DFT results

formula	symmetry	theory	remark	result
BiInMg$_2$N$_4$	Pmn2$_1$, orthorhombic	r2SCAN	-	net moment per formula unit 0.00 μB
ZnMn2Se4	Fd-3m	r2SCAN	-	magnetic moment 8.00 μB/formula unit
CoCu$_4$Pt$_5$	P4/mmm, tetragonal	r2SCAN	-	magnetic moment 2.74 μB/formula unit
PtFeCo3Ni3	P4mm	r²SCAN+rVV10	another spin order may be lower	magnetic moment 10.99 μB per formula unit
B$_2$CsF$_7$	C2, monoclinic	r2SCAN	-	net moment per formula unit 0.00 μB
F$_7$KSc$_2$	Cmmm, orthorhombic	HSE06	-	net moment per formula unit 0.00 μB
B$_2$RhSc$_3$	P6$_3$/mmc, hexagonal	r2SCAN	-	magnetic moment 0.00 μB/formula unit
Ta2Ti2MoP5	P-6m2	LDA+SOC	-	total magnetization per formula unit 0.00 μ_B
Al$_3$Hf$_2$Ru	P6$_3$/mmc, hexagonal	r2SCAN	-	magnetic moment per formula unit 0.39 μB
MgAgAl	Cmcm	r2SCAN	-	total magnetic moment per formula unit 0.00 μB
Al$_2$IrMn$_2$PtRh$_2$	P$\bar{4}$m2, tetragonal	WC	another spin order may be lower	magnetic moment 8.88 μB/formula unit
CoFeNi$_4$Pt$_2$	Pmmm, orthorhombic	TPSS	another spin order may be lower	net moment per formula unit 8.46 μB
K$_2$Mn$_2$O$_9$Si$_3$	Pc, monoclinic	r²SCAN+U	-	total magnetization per formula unit 0.00 μ_B
Al$_5$Co$_6$Si	Cmmm, orthorhombic	r2SCAN	-	magnetic moment 0.00 μB/formula unit
Cu$_5$Li$_2$O$_{14}$Si$_4$	P$\bar{1}$, triclinic	r²SCAN+U	-	total magnetization per formula unit 0.00 μ_B
Hg$_4$S$_3$Se	Pmn2$_1$, orthorhombic	r²SCAN+rVV10	-	magnetic moment 0.00 μB per formula unit